Computed values

At the r²SCAN level, N in place of Si at the interface of CoSi2(001) on Si(001), with half a plane of Co (1.69×10¹⁴ per cm²) (remark: another sort of site lies lower; the contact is strongly strained; a lone dopant may differ; an idealized interface; this method failed its lab check) shows an interface segregation energy E_seg with respect to bulk Si of -0.95 eV, a dopant energy at the interface relative to that in bulk CoSi2 of -2.99 eV and a relative solute energy in bulk CoSi2 (solute in bulk Si taken as zero) of 2.04 eV.
According to r²SCAN, S in place of N at the interface of Al0.25Ga0.75N on GaN(0001) (2.85×10¹⁴ per cm²) has a dopant energy at the interface relative to that in bulk GaN of 0.01 eV, a dopant energy at the interface relative to that in bulk Al0.25Ga0.75N of -0.17 eV and a partitioning energy (bulk Al0.25Ga0.75N minus bulk GaN) of 0.18 eV.
According to HSE, substitutional La on the Si site at the 4H-SiC(0001)/SiO2 interface (1.74×10¹⁴ per cm²) (remark: the reference site may not be converged; an idealized interface; this method failed its lab check) has an energy change on moving the dopant from bulk 4H-SiC to the interface of -5.26 eV.
According to r²SCAN, B in place of Si at the interface of IrSi(001) on Si(111) (1.3×10¹⁴ per cm²) (remark: another sort of site lies lower; the contact is strongly strained; an idealized interface; this method failed its lab check) has an interface segregation energy E_seg with respect to bulk Si of -0.51 eV, a dopant energy at the interface relative to that in bulk IrSi of -1.51 eV and a relative solute energy in bulk IrSi (solute in bulk Si taken as zero) of 1.00 eV.
At the r²SCAN level, H as an interstitial at the interface of GaAs on Ge(001) (0.78×10¹⁴ per cm²) (remark: another sort of site lies lower) shows an interface segregation energy E_seg with respect to bulk Ge of -0.17 eV and a dopant energy at the interface relative to that in bulk GaAs of -0.52 eV.
At the HSE level, substitutional Ga on the Si site at the CoSi2(001)/Si(001) interface, sevenfold structure (1.69×10¹⁴ per cm²) (remark: another sort of site lies lower; a nearly equal site gives another shift; the contact is strongly strained; an idealized interface; the same calculation in r2SCAN failed its lab check) shows an interface segregation energy E_seg with respect to bulk Si of -0.71 eV, a dopant energy at the interface relative to that in bulk CoSi2 of -0.36 eV and a relative solute energy in bulk CoSi2 (solute in bulk Si taken as zero) of -0.35 eV.
At the r²SCAN level, Ti3SiC2(0001) contact to 4H-SiC(0001) with interstitial F at the interface (0.76×10¹⁴ per cm²) (remark: the reference site may not be converged; an idealized interface; this method failed its lab check on Si and Ge) shows an energy change on moving the dopant from bulk 4H-SiC to the interface of -3.01 eV and a dopant energy at the interface relative to that in bulk Ti3SiC2 of -0.35 eV.
According to r²SCAN, germanium occupying the silicon site at the interface of GaP grown on (001)-oriented silicon (0.84×10¹⁴ per cm²) has an interface segregation energy E_seg with respect to bulk Si of -0.03 eV and a change in the band offsets of GaP relative to Si of -0.01 eV.
According to r²SCAN, substitutional Bi on Ge or Si sites at the Si/Si0.75Ge0.25(001) heterointerface (0.83×10¹⁴ per cm²) (remark: the alloy is an ordered stand-in) has a dopant energy at the interface relative to that in bulk Si0.75Ge0.25 of 0.00 eV and an interface segregation energy E_seg with respect to bulk Si of -0.01 eV.
According to r²SCAN, Sn-doped NiGe(010)/Ge(001) interface (Sn on Ge site) (0.78×10¹⁴ per cm²) (remark: an idealized interface; this method failed its lab check) has an interface segregation energy E_seg with respect to bulk Ge of -0.33 eV and a dopant energy at the interface relative to that in bulk NiGe of -0.41 eV.
At the HSE level, magnesium occupying the germanium site at the interface of GaAs grown on (110)-oriented germanium (1.46×10¹⁴ per cm²) shows an interface segregation energy E_seg with respect to bulk Ge of -0.42 eV.
At the r²SCAN level, In-doped NiSi(010)/Si(001) interface (In on Si site) (0.84×10¹⁴ per cm²) (remark: an idealized interface; this method failed its lab check) shows an interface segregation energy E_seg with respect to bulk Si of -1.21 eV, a dopant energy at the interface relative to that in bulk NiSi of -0.61 eV and an electron Schottky barrier height shift, doped minus undoped of 0.04 eV.
According to r²SCAN, Ga in place of Si at the interface of Y3Si5(0001) on Si(111) (1.3×10¹⁴ per cm²) (remark: a nearly equal site gives another shift; the reference site may not be converged; an idealized interface; this method failed its lab check) has an interface segregation energy E_seg with respect to bulk Si of -0.82 eV, a dopant energy at the interface relative to that in bulk Y3Si5 of 0.07 eV and a relative solute energy in bulk Y3Si5 (solute in bulk Si taken as zero) of -0.89 eV.
According to r²SCAN, substitutional Ge on the Si site at the C54-TiSi2(010)/Si(001) interface (1.35×10¹⁴ per cm²) (remark: the contact is strongly strained; an idealized interface; this method failed its lab check) has an interface segregation energy E_seg with respect to bulk Si of -0.11 eV, an interface segregation energy relative to bulk C54-TiSi2 of -0.28 eV and a dopant partitioning energy, C54-TiSi2 relative to Si of 0.17 eV.
According to r²SCAN, bismuth occupying the germanium site at the interface of GaAs grown on (110)-oriented germanium (1.46×10¹⁴ per cm²) has an interface segregation energy E_seg with respect to bulk Ge of 0.00 eV.
At the r²SCAN level, antimony occupying the germanium site at the interface of GaAs grown on (001)-oriented germanium (0.78×10¹⁴ per cm²) shows an interface segregation energy E_seg with respect to bulk Ge of -0.07 eV.